formula & space group & functional & result \\
\hline
LaPt$_{2}$CuGa$_{2}$ & Cmmm, No. 65 & r²SCAN & unscreened plasma energy of the conduction electrons 5.20 eV; minimum unscreened plasma energy over polarizations 3.84 eV; lowest-energy plasmon 13.92 eV; localized surface plasmon resonance quality factor −ε$_{1}$/ε$_{2}$ at 633 nm 0.39; solar absorptance at zero transmittance 38 %; visible light transmittance of a 10 nm film 38 % \\
MgMn2Pd5 & I4/mmm & r²SCAN & unscreened plasma energy of the conduction electrons 3.51 eV; localized surface plasmon resonance quality factor −ε$_{1}$/ε$_{2}$ at 633 nm 0.19; solar absorptance at zero transmittance 38 %; visible light transmittance of a 10 nm film 17 %; width of the hyperbolic region 0.00 eV; mean ε2 over 800–2500 nm (interband only, no Drude term) 44 \\
SrCaRh$_{2}$In$_{4}$ & Amm2, No. 38 & r²SCAN & unscreened plasma energy of the conduction electrons 4.48 eV; minimum unscreened plasma energy over polarizations 3.33 eV; lowest-energy plasmon 11.96 eV; localized surface plasmon resonance quality factor −ε$_{1}$/ε$_{2}$ at 633 nm 0.34; solar absorptance at zero transmittance 40 %; visible light transmittance of a 10 nm film 36 % \\
Y$_{4}$GaGe$_{3}$ & Pmm2, No. 25 & r²SCAN & unscreened plasma energy of the conduction electrons 3.48 eV; minimum unscreened plasma energy over polarizations 1.89 eV; lowest-energy plasmon 14.56 eV; solar absorptance at zero transmittance 53 %; visible light transmittance of a 10 nm film 31 %; width of the hyperbolic region 0.00 eV \\
La$_{3}$Ag$_{5}$Zn$_{6}$ & Immm, No. 71 & r²SCAN & unscreened plasma energy of the conduction electrons 3.56 eV; minimum unscreened plasma energy over polarizations 3.07 eV; lowest-energy plasmon 11.21 eV; localized surface plasmon resonance quality factor −ε$_{1}$/ε$_{2}$ at 633 nm 0.70; solar absorptance at zero transmittance 32 %; visible light transmittance of a 10 nm film 29 % \\
ZrNbW4 & F-43m & r²SCAN & unscreened plasma energy of the conduction electrons 4.92 eV; lowest-energy plasmon 21.02 eV; solar absorptance at zero transmittance 42 %; visible light transmittance of a 10 nm film 12 %; mean ε2 over 800–2500 nm (interband only, no Drude term) 22 \\
Chevrel-phase SmMo$_{6}$S$_{8}$ & - & r²SCAN & unscreened plasma energy of the conduction electrons 1.45 eV; minimum unscreened plasma energy over polarizations 1.02 eV; lowest-energy plasmon 20.92 eV; solar absorptance at zero transmittance 60 %; visible light transmittance of a 10 nm film 26 %; width of the hyperbolic region 0.00 eV \\
La3Au4Zn2 & C2/m & r²SCAN & unscreened plasma energy of the conduction electrons 4.06 eV; minimum unscreened plasma energy over polarizations 3.43 eV; lowest-energy plasmon 12.09 eV; localized surface plasmon resonance quality factor −ε$_{1}$/ε$_{2}$ at 633 nm 1.2; solar absorptance at zero transmittance 33 %; visible light transmittance of a 10 nm film 42 % \\
Sc$_{3}$IrPd$_{2}$Sn$_{3}$ & P$\bar{6}$2m, No. 189 & r²SCAN & unscreened plasma energy of the conduction electrons 3.09 eV; minimum unscreened plasma energy over polarizations 1.36 eV; lowest-energy plasmon 14.07 eV; solar absorptance at zero transmittance 49 %; visible light transmittance of a 10 nm film 18 %; width of the hyperbolic region 0.51 eV \\
EuNiIn2 & Cmcm & r²SCAN & unscreened plasma energy of the conduction electrons 3.75 eV; minimum unscreened plasma energy over polarizations 3.39 eV; lowest-energy plasmon 11.90 eV; solar absorptance at zero transmittance 43 %; visible light transmittance of a 10 nm film 26 %; width of the hyperbolic region 0.00 eV \\
Sc$_{4}$AuC$_{3}$ & P6$_{3}$/mmc, No. 194 & r²SCAN & unscreened plasma energy of the conduction electrons 2.64 eV; minimum unscreened plasma energy over polarizations 1.30 eV; lowest-energy plasmon 12.10 eV; localized surface plasmon resonance quality factor −ε$_{1}$/ε$_{2}$ at 633 nm 0.07; solar absorptance at zero transmittance 45 %; visible light transmittance of a 10 nm film 23 % \\
Pd$_{3}$Zn$_{7}$ & C2/m, No. 12 & r²SCAN & unscreened plasma energy of the conduction electrons 7.54 eV; minimum unscreened plasma energy over polarizations 6.81 eV; lowest-energy plasmon 13.51 eV; localized surface plasmon resonance quality factor −ε$_{1}$/ε$_{2}$ at 633 nm 1.8; solar absorptance at zero transmittance 24 %; visible light transmittance of a 10 nm film 44 % \\
Ba$_{4}$Bi$_{3}$O$_{11}$ & Amm2, No. 38 & r²SCAN & unscreened plasma energy of the conduction electrons 1.31 eV; minimum unscreened plasma energy over polarizations 0.30 eV; lowest-energy plasmon 0.68 eV; interband transition threshold 1.43 eV; width of the transparent window on the high-energy side of the plasmon 0.75 eV; solar absorptance at zero transmittance 82 % \\
SrPd4Si & Pmma & r²SCAN & unscreened plasma energy of the conduction electrons 3.56 eV; minimum unscreened plasma energy over polarizations 2.46 eV; localized surface plasmon resonance quality factor −ε$_{1}$/ε$_{2}$ at 633 nm 0.25; solar absorptance at zero transmittance 41 %; visible light transmittance of a 10 nm film 26 %; width of the hyperbolic region 0.00 eV \\
BaGaAs & C2/m & r2SCAN+rVV10 & unscreened plasma energy of the conduction electrons 1.54 eV; minimum unscreened plasma energy over polarizations 1.27 eV; lowest-energy plasmon 11.00 eV; interband transition threshold 0.42 eV; solar absorptance at zero transmittance 63 %; visible light transmittance of a 10 nm film 39 % \\
YTi$_{2}$Rh$_{4}$Al & R$\bar{3}$m, No. 166 & r²SCAN & unscreened plasma energy of the conduction electrons 3.68 eV; minimum unscreened plasma energy over polarizations 3.07 eV; lowest-energy plasmon 14.25 eV; solar absorptance at zero transmittance 45 %; visible light transmittance of a 10 nm film 24 %; width of the hyperbolic region 0.00 eV \\